formula; symmetry; case; functional; remark; result; measured
TlErZnS3; R3m, no. 160; -; r²SCAN+rVV10; -; E_f -1.4 eV/atom; -
SrMgP3O2N5; P21/c, no. 14; V_Mg, in the growth that favours it most; r²SCAN with HSE06 band edges; further charges may be stable; "E_f(q = +2, E_F = E_VBM) 5.83 eV; E_f(q = -1, E_F = E_VBM) 5.49 eV; E_f(q = -2, E_F = E_VBM) 7.04 eV"; -
Sr12Co10O27; P1, no. 1; -; r²SCAN+U; -; "mean Bader basin volume V_Bader of Sr 16.6 Å3; mean Bader basin volume V_Bader of Co 8.9 Å3; mean Bader basin volume V_Bader of O 13.5 Å3"; -
Y4Al2O9; P21/c, no. 14; Y_i, in the growth that favours it most; r²SCAN with HSE06 band edges; -; E_f(q = -3, E_F = E_VBM) 23.49 eV; -
Ti3Ta2V4WO20; Cm, no. 8; -; r²SCAN+U with the gap of HSE06, with independent particles; -; "film k at 193 nm 1.10; thin-film refractive index (n) at λ = 193 nm 2.43"; -
Tl8NpS6; R-3, no. 148; -; r²SCAN+rVV10; -; m_e* 5.50 m_e; -
Ti2Ni3Zn; P-3m1, no. 164; -; r2SCAN meta-GGA; -; "modulus of rigidity 56.3 GPa; tensile modulus 152 GPa; lateral contraction ratio ν 0.35; theoretical density 7.35 g/cm3; bulk modulus B 172 GPa"; -
stannite Cu2CdSnS4; -; Fe_Cu, 1 in 8; HSE06 hybrid DFT; -; "calculated largest gap near E_F 0.463 eV; total magnetic moment per cell 3 μ_B; largest local spin magnetic moment μ_spin 2.908 μ_B"; undoped Cu2CdSnS4 (tetragonal, I-42m): band gap = 1.4 eV
Mg14FeVO16; P4/mmm, no. 123; -; r²SCAN+U; -; largest magnetic moment from the spin density integrated over an atomic sphere 3.43 μ_B; -
Gd2SiAt2; P-3m1, no. 164; -; r²SCAN+rVV10; -; magnetic moment 0.0 μB per atom; -
ordered Ga0.75Al0.25N; P-43m, no. 215; Ga_i; r²SCAN with HSE06 band edges; -; "number of unpaired spins in charge state +3 0.00; number of unpaired spins in charge state +1 0.00; number of unpaired spins in charge state 0 1; number of unpaired spins in charge state -1 0.00"; -
Sr2Sn; Fm-3m, no. 225; -; PET-OMAD-S (machine-learned potential); without LO-TO splitting; highest phonon wavenumber at q = 0 (without LO–TO splitting) 114 1/cm; -
Ba0.5Sr0.5TiO3/La0.5Y0.5Al0.75Ga0.25O3 on NdGaO3(001); -; -; a dielectric-dependent hybrid with spin–orbit coupling; this method failed a lab check: barrier for electrons; conduction band offset of La0.5Y0.5Al0.75Ga0.25O3 with respect to Ba0.5Sr0.5TiO3 3.049 eV; -
ZnO; F-43m; +1.12% shear strain between [001] and [110]; GGA-PBEsol; -; "lowest ω_opt(Γ) (< 0 if imaginary) 384.5 1/cm; isotropic average of the lattice thermal conductivity tensor at 300 K 53.68 W/m·K; directionally averaged lattice thermal conductivity at 300 K without isotope scattering 60.17 W/m·K"; unstrained ZnO (P63mc): thermal conductivity = 0.6 W/(cm K), or 60 W/(m K)
ordered K1.5Na0.5PO3F; P-3m1, no. 164; -; r²SCAN shifted to the HSE06 gap; -; "photon energy hν at the 1 per micron onset of direct absorption 7.64 eV; calculated absorption onset relative to the band gap 1.13 eV; photon energy hν at the 10 per micron onset of direct absorption 9.08 eV; linear absorption coefficient (direct transitions, 589 nm) 0.00 per μm; ideal solar cell efficiency for a 0.5 μm thick absorber with direct absorption only 0.0 %"; -
gamma-Ba4Ta2O9; P63/m, no. 176; +1.2% uniaxial strain along [1-100]; HSE06 hybrid DFT; -; calculated band-gap energy 5.6 eV; -